DFT results

CsCl-type YbIn by r2SCAN meta-GGA (remark: metallic, and in good metals electrons carry most of the heat) → B/G 1.94, longitudinal acoustic velocity 2.99 km/s, transverse elastic wave velocity v_t 1.65 km/s, average speed of sound 1.84 km/s, T_D 183 K, minimum lattice thermal conductivity κ_min 0.39 W/(m K)
Fe1 Hf3 Ru4 (P4/mmm, tetragonal) by r2SCAN meta-GGA (remark: metallic, and in good metals electrons carry most of the heat) → B/G 2.00, longitudinal acoustic velocity 5.22 km/s, transverse elastic wave velocity v_t 2.86 km/s, average speed of sound 3.19 km/s, T_D 376 K, minimum lattice thermal conductivity κ_min 0.96 W/(m K)